Simulation summary

Calculations on CoIrPt8 (P4/m) with r²SCAN yield a calculated band gap of 0.00 eV.

With HSE, we obtain for Au2NbVS4 (P-6m2) a calculated band gap of 0.37 eV.